BeSiN2 (P21/m) by PBE => unit cell volume 70.00 Å³, number of atoms in the cell 8